Within HSE06, the (1 0 0) face of ZrGd2O5 (Cmcm, no. 63) (outermost layer ZrGd2O5, subsurface ZrGd2O5, from the bulk band edges) is found to have an E_vac − E_CBM of 0.83 eV.
The (1 1 0) face of HgCu2GeTeS3 (Cm, no. 8) (outermost layer half a plane of Hg, subsurface S, from the bulk band edges) was studied in HSE06, where its E_vac − E_CBM equals 4.76 eV.
Within HSE06, the (0 1 1) face of orthorhombic VBiO4 (outermost layer BiO (out of BiVO2), subsurface O, VO (out of BiVO2) and O, from the bulk band edges) is found to have an E_vac − E_CBM of 3.55 eV.
The (0 0 1) face of WSr3O6 (P21/c, no. 14) (outermost layer O, subsurface O and SrW, from the bulk band edges) was studied in r2SCAN, where its E_vac − E_CBM equals 2.09 eV.